DFT results

BaIrIn (#12) by r2SCAN -> worst-axis ρ0λ 60.0 ×10⁻¹⁶ Ω m²
Y5MgZn6 (#71) by r2SCAN -> worst-axis ρ0λ 22.6 ×10⁻¹⁶ Ω m²
La2Ir3AgSb4 (#115) by r2SCAN -> worst-axis ρ0λ 56.8 ×10⁻¹⁶ Ω m²
NaHg5 (#65) by r2SCAN -> worst-axis ρ0λ 14.8 ×10⁻¹⁶ Ω m²
HfZrCo2 (#123) by r2SCAN -> worst-axis ρ0λ 12.9 ×10⁻¹⁶ Ω m², transport spin polarisation 51 %
HfZr2CoCu2Al3 (#38) by r2SCAN -> worst-axis ρ0λ 22.8 ×10⁻¹⁶ Ω m²
Ti2TaP2 (#127) by r2SCAN -> worst-axis ρ0λ 16.6 ×10⁻¹⁶ Ω m²
Sr2Pd6As3 (P-62m) by r2SCAN -> worst-axis ρ0λ 43.1 ×10⁻¹⁶ Ω m²
Ti2TaS6 (P-31m) by r²SCAN+rVV10 -> worst-axis ρ0λ 118 ×10⁻¹⁶ Ω m²
SrCaPd5Ge2 (#123) by r2SCAN -> worst-axis ρ0λ 17.3 ×10⁻¹⁶ Ω m²
Y4SbSe3 (#65) by r²SCAN+rVV10 -> worst-axis ρ0λ 21.3 ×10⁻¹⁶ Ω m²
Sr2Au3Zn4In (P-4m2) by r2SCAN -> worst-axis ρ0λ 34.7 ×10⁻¹⁶ Ω m²